First-principles data

Formula, Symmetry, Functional, Remark, Result
CuCo2Mn2Sb2, "P-4m2, tetragonal", DFT-r2SCAN, the magnetic order is undecided, magnetic moment 0.00 μB/formula unit
IrCrLiO4, "P4322, tetragonal", DFT-r2SCAN, -, total magnetic moment per formula unit 0.00 μB